{"compound": "melt-quenched amorphous Ge–Sb–Te–Se (16 at.% Ge, 7 at.% Sb, 7 at.% Te and 70 at.% Se)", "method": "r²SCAN with HSE06's shift", "remark": "a learned potential made the glass", "refractive index at 1550 nm": 2.709}